First-principles data

## Zr3Pd4P3 [Pnma]
r2SCAN meta-GGA results
energy above hull: 0.0 meV/atom
cohesive energy: 5.48 eV/atom
states at Fermi level: 0.47 per eV per atom
unenhanced Sommerfeld coefficient: 11.0 mJ/(mol K²)
density: 8.32 g/cm³

## trigonal CaGeWO6 [P-31c, #163]
r2SCAN meta-GGA results
vibrational entropy (50 K): 13.5 J/(mol K)
vibrational entropy (100 K): 43.2 J/(mol K)
vibrational entropy (200 K): 108.0 J/(mol K)
vibrational entropy (298 K): 166.5 J/(mol K)
vibrational entropy (600 K): 297.9 J/(mol K)
vibrational entropy (1000 K): 406.8 J/(mol K)

## tetragonal Ni2ZrP2 [I4/mmm, #139]
PBEsol+DMFT results
electronic heat capacity coefficient γ: 4.300 mJ/(mol K²)

## hexagonal RhB
a learned potential, harmonic, on a structure that the potential relaxed and DFT didn't results
ratio of the lowest phonon gap's upper edge to its lower (1 if there is no gap) by a learned potential: 1
zero-point energy by a learned potential: 62.4 meV per atom
vibrational entropy at 298 K by a learned potential: 39.6 J/(mol K)